| compound | symmetry | system | method | result |
|---|---|---|---|---|
| W | Pm-3n | Li substituting for W (12-fold site), 1 in 32 | DFT-LDA | density of states N(E) averaged over approximately EF ± 0.4 eV 0.474 states/eV per atom |
| LaScZn4 intermetallic | F-43m, no. 216 | - | HSE | density of states N(E) averaged over approximately EF ± 0.4 eV 0.503 states/eV per atom |
| WReSeTe3 | P3m1 | - | vdW-DF-cx | density of states N(E) averaged over approximately EF ± 0.4 eV 0.568 states/eV per atom |
| NbMo2W intermetallic | Ama2, no. 40 | - | GGA-PBEsol | density of states N(E) averaged over approximately EF ± 0.4 eV 0.737 states/eV per atom; Hill shear modulus 83.03 GPa; Young's modulus (Voigt–Reuss–Hill average) 225.1 GPa; highest zone-center phonon frequency of the computed cell 291.8 cm⁻¹; energy relative to the composition-weighted average of Nb3W and Mo3W in their Pm-3n forms -27.40 meV per atom; polycrystalline Poisson's ratio ν (Hill average) 0.356 |
| Mo2As2P | Cm, no. 8 | - | optB88-vdW | density of states N(E) averaged over approximately EF ± 0.4 eV 0.281 states/eV per atom |
| CaPd4Ga2Al intermetallic | R-3m, no. 166 | neutral Pd monovacancy (VPd) (14-fold site), 32 atoms per supercell | HSE | density of states N(E) averaged over approximately EF ± 0.4 eV 0.285 states/eV per atom |
| hafnium lead silicide Hf10PbSi | C2/m, no. 12 | using the Ti10PbSi cell parameters | r²SCAN | density of states N(E) averaged over approximately EF ± 0.4 eV 0.772 states/eV per atom |
| calcium magnesium palladium antimonide Ca2MgPd3Sb4 | P-4m2, no. 115 | Y-on-Ca substitution (YCa), site fraction 1/8 | HSE | density of states N(E) averaged over approximately EF ± 0.4 eV 0.282 states/eV per atom |